Simulation summary

According to r2SCANh, dhcp lanthanum in P63/mmc has a unit cell volume (4 atoms) of 152.6 Å³.

At the DFT-r2SCAN level, AlZrNbO6 in P321 shows a unit-cell volume (27 atoms) of 292.7 Å³ and a volume per atom of 10.84 Å³.

At the MACE-MPA-0 (machine-learned potential) level, Zr2N2Te in P-3m1 shows a unit cell volume of 84.49 Å³ and a number of atoms in the cell of 5.

At the r2SCAN+rVV10 level, Cs2YScSe4 in P-3m1 shows a cell volume (8 atoms) of 242.2 Å³.

At the DFT-r2SCAN level, CaTi(BO3)2 in R-3 shows a unit cell volume (hexagonal axes, 30 atoms) of 313.5 Å³ and a volume per atom of 10.45 Å³.

At the r2SCAN+rVV10 level, Au6AlP3 in P-1 shows a cell volume of 359.2 Å³ and a number of atoms in the cell of 20.

According to DFT-r2SCAN, Ge6SSe2Te3 in C2/m has a unit cell volume of 572.7 Å³, a number of atoms in the cell of 24 and a volume per atom of 23.86 Å³.

According to r2SCAN+rVV10, CaFeOTe in P21/m has a unit cell volume (Z = 2) of 160.7 Å³.